Calculated properties

## orthorhombic Na2Zn3Cd5P2As4 (Fmm2, No. 42)
GGA-PBEsol results
unit cell volume: 1421 Å³
number of formula units Z: 4
volume per atom: 22.20 Å³

## orthorhombic K2NaH2F (Cmcm, No. 63)
GGA-PBEsol results
unit cell volume: 435.4 Å³
number of atoms in the cell: 24

## orthorhombic TaNi2 (Fmmm, No. 69)
optPBE-vdW results
unit cell volume: 160.2 Å³
number of atoms in the cell: 12

## tetragonal Ba2RuTiO6 (P4/mmm, No. 123)
r²SCAN results
remark: doubtful
unit cell volume: 128.1 Å³
number of atoms in the cell: 10
volume per atom: 12.81 Å³